| Crystal | Space group | Functional | Remark | Result |
|---|---|---|---|---|
| Th2H2TeSe2 | R-3m | r2SCAN+rVV10 | - | unit cell volume (hexagonal axes) 485.3 Å³; number of formula units Z 3 |
| CuGdO$_2$ | R$\bar{3}$m, #166 | SevenNet-l3i5 (machine-learned potential) | - | cell volume V (hexagonal axes) 196.3 Å³; number of formula units Z 3 |
| Cu2InSnSb2 | R3m | rev-vdW-DF2 | - | unit-cell volume (hexagonal axes, 18 atoms) 426.1 Å³; volume per atom 23.67 Å³ |
| Ni$_4$YCaSi$_4$ | P4/mmm, #123 | r²SCAN | - | cell volume V (10 atoms) 149.4 Å³ |
| Ni$_3$CoGe$_2$Si$_2$ | P4mm, #99 | SevenNet-0 (machine-learned potential) | - | conventional cell volume (Z = 1) 99.11 Å³; volume per atom 12.39 Å³ |
| trigonal BaSi2 | P-3m1 | rev-vdW-DF2 | - | conventional cell volume (Z = 1) 76.60 Å³; volume per atom 25.53 Å³ |
| Ti$_2$N$_2$S | Cmc2$_1$, #36 | PBEsol | - | unit cell volume (20 atoms) 353.0 Å³ |
| LuNbAl4 | F-43m | r2SCAN-L | - | unit-cell volume (Z = 4) 410.3 Å³ |
| HfN | P-62m | r²SCAN | - | conventional cell volume 75.78 Å³; number of formula units Z 3 |
| Hg$_2$Cd$_3$SeTe$_4$ | R3m, #160 | r2SCAN+D3(BJ)-ATM | - | conventional cell volume (hexagonal axes) 1007 Å³; number of formula units Z 3 |
| HfZr2Sb2 | P4/mbm | r²SCAN | - | unit cell volume (Z = 2) 224.8 Å³ |
| IrCuAl | P3m1 | r²SCAN | - | unit cell volume 40.53 Å³; number of atoms in the cell 3 |
| PbAs2Te4 | Cm | r2SCAN+rVV10 | - | volume of the conventional unit cell (14 atoms) 419.2 Å³ |
| KAuC2N2 | R-3 | r²SCAN | - | conventional cell volume (hexagonal axes) 1199 Å³; number of formula units Z 9 |
| ordered AlP$_{0.4}$As$_{0.6}$ | R3m, #160 | MACE-MPA-0+D3(BJ) (machine-learned potential) | - | cell volume (hexagonal axes, 30 atoms) 649.8 Å³ |
| Os$_3$As$_2$ | P$\bar{3}$m1, #164 | HISS | - | volume of the unit cell 75.55 Å³; number of atoms in the cell 5 |
| LuLa$_3$Se$_6$ | Pnnm, #58 | PBE | - | volume of the conventional unit cell (Z = 4) 1102 Å³; volume per atom 27.54 Å³ |
| In$_2$SSe$_2$ | Cm, #8 | SevenNet-0 (machine-learned potential) | - | volume of the conventional unit cell (10 atoms) 303.7 Å³ |
| PbSnSeS | P4/mmm, #123 | r²SCAN | - | volume of the unit cell 108.1 Å³; number of formula units Z 1 |
| PbNi$_3$ | Pm$\bar{3}$m, #221 | PBEsol | - | unit cell volume (Z = 1) 52.66 Å³ |
| GaMo$_3$C$_2$ | P$\bar{6}$m2, #187 | r²SCAN | - | volume of the conventional unit cell (78 atoms) 946.1 Å³ |
| PtNiSe$_2$ | Pnnm, #58 | MACE-MPA-0 (machine-learned potential) | doubtful: it relaxed to a cell whose proportions differ from the given one's by over 8% | unit cell volume (8 atoms) 145.7 Å³ |
| thortveitite-type Mn$_2$P$_2$O$_7$ | - | HSE06+D3 | D3 may have made this false | cell volume V (Z = 2) 248.2 Å³ |
| AlGaSb$_2$ | P3m1, #156 | PET-MAD-S 1.6 (machine-learned potential) | - | volume of the conventional unit cell 116.9 Å³; number of formula units Z 1 |